DFT results

Within r2SCAN, EuZnSbF (P4/nmm) is found to have a mean Eu on-site force constant of 77 N/m, a mean Zn on-site force constant of 61 N/m, a mean Sb on-site force constant of 107 N/m and a mean F on-site force constant of 58 N/m.

AgAlGeS4 (I-4) was studied in r2SCAN, where its mean Ag on-site force constant equals 48 N/m, its mean Al on-site force constant equals 201 N/m, its mean Ge on-site force constant equals 258 N/m and its mean S on-site force constant equals 153 N/m.

Mn3(PO4)2 (P21/c) was studied in r2SCAN+U, where its mean Mn on-site force constant equals 139 N/m, its mean P on-site force constant equals 995 N/m and its mean O on-site force constant equals 329 N/m.

the gallium zirconium nitride GaZr4N3 (P63/mmc) was studied in r2SCAN, where its mean Ga on-site force constant equals 86 N/m, its mean Zr on-site force constant equals 234 N/m and its mean N on-site force constant equals 196 N/m.